First-principles data

Formula, Space group, System, Method, Remark, Surface formation energy [J/m2]
(10-10)-oriented RhCo surface, P-3m1, 9.0 Å slab, DFT (r2SCAN), doubtful, 2.41
(110)-oriented Ta₉Nb₂ surface, C2/m, 8.9 Å slab, DFT (r2SCAN), -, 2.72
(10-10)-oriented MnAl₆Si₂ surface, P-62m, 5.9 Å slab, BEEF-vdW, doubtful: it includes the strain energy of another functional's geometry, 1.05
1T'-TaTe2, C2/m, "(40-1) surface, ending in Te over Te, TaTe and Ta", r2SCAN+rVV10, -, 0.40